{"compound": "Ba2PtH4", "space_group": "Pmmn", "method": "r2SCAN+rVV10", "magnetic moment [μB per formula unit]": 0.00}